Calculated properties

r2SCAN predicts that GaPdRhUGe in P4/nmm, no. 129 has a conventional cell volume (10 atoms) of 181.7 Å³ and a volume per atom of 18.17 Å³.
PET-MAD-S 1.6 (machine-learned potential) predicts that AlCuCl4 in I-4, no. 82 has a conventional cell volume (Z = 2) of 296.4 Å³.
PET-OMat-S (machine-learned potential) predicts that Mg2La3In in Cmmm has a conventional cell volume (12 atoms) of 373.3 Å³.
r2SCAN gives BP4O7N3 in Cc a conventional cell volume (60 atoms) of 704.4 Å³.